{"compound": "MgCr3(SO4)6", "space_group": "No. 146", "method": "r²SCAN+U", "electron density of states mass [m_e]": 4.6, "effective density of conduction states at 300 K [per cm³]": 2.4e+20, "distance to the next conduction band of its spin [eV]": 2.73, "distance to the conduction bottom of the other spin [eV]": 2.48, "hole mass [m_e]": 12, "hole density of states mass [m_e]": 8.0}